With r2SCAN+rVV10, we obtain for rhombohedral Mg₂SBr₂ (R3̄m) a convex hull distance ΔE_hull of 8 meV per atom, a cohesion energy of 3.63 eV atom⁻¹ and a calculated density of 3.53 g/cm^3.

Calculations on SrCaCdP2 (Cmc21) with r2SCAN+rVV10 yield a convex hull distance ΔE_hull of 0.0 meV per atom, a cohesion energy of 3.64 eV atom⁻¹ and a calculated density of 4.07 g/cm^3.

With r2SCAN+rVV10, we obtain for monoclinic KAgSbBr₅ (C2/c) a convex hull distance ΔE_hull of 57 meV per atom, a cohesion energy of 2.69 eV atom⁻¹, a calculated density of 4.16 g/cm^3 and a formation energy with SOC of -0.892 eV atom⁻¹.

Calculations on monoclinic CdOH (C2/m) with r2SCAN+rVV10 yield a convex hull distance ΔE_hull of 72 meV per atom, a cohesion energy of 3.09 eV atom⁻¹ and a calculated density of 5.37 g/cm^3.

Calculations on tetragonal NaCu₂AcF₈ (I422) with r2SCAN+U yield a convex hull distance ΔE_hull of 35 meV per atom, a calculated density of 5.27 g/cm^3 and a formation energy with SOC of -2.943 eV atom⁻¹.

Calculations on orthorhombic CaAg₂HfF₈ (Pmmm) with DFT (r2SCAN) yield a convex hull distance ΔE_hull of 66 meV per atom, a cohesion energy of 4.87 eV atom⁻¹, a calculated density of 5.87 g/cm^3 and a formation energy with SOC of -3.102 eV atom⁻¹.

With DFT (r2SCAN), we obtain for tetragonal UCuPO (P4/nmm) a convex hull distance ΔE_hull of 0.0 meV per atom, a cohesion energy of 5.76 eV atom⁻¹, a calculated density of 9.75 g/cm^3 and a formation energy with SOC of -1.869 eV atom⁻¹.

Calculations on orthorhombic Fe₆OF₁₁ (Amm2) with r2SCAN+U yield a convex hull distance ΔE_hull of 15 meV per atom and a calculated density of 4.31 g/cm^3.

Calculations on monoclinic TlCa₂PuBr₈ (P2/m) with r2SCAN+U yield a convex hull distance ΔE_hull of 51 meV per atom and a calculated density of 4.51 g/cm^3.

With r2SCAN+rVV10, we obtain for tetragonal KSn₂Br₅ (I4/mcm) a convex hull distance ΔE_hull of 0.0 meV per atom, a cohesion energy of 3.05 eV atom⁻¹, a calculated density of 4.56 g/cm^3 and a formation energy with SOC of -1.134 eV atom⁻¹.

Calculations on CsSrF3 (R-3c) with DFT (r2SCAN) yield a convex hull distance ΔE_hull of 15 meV per atom, a cohesion energy of 4.69 eV atom⁻¹ and a calculated density of 4.30 g/cm^3.

Calculations on Li4ScPu3Se8 (R-3m) with DFT (r2SCAN) yield a convex hull distance ΔE_hull of 6 meV per atom, a cohesion energy of 4.29 eV atom⁻¹, a calculated density of 6.35 g/cm^3 and a formation energy with SOC of -1.755 eV atom⁻¹.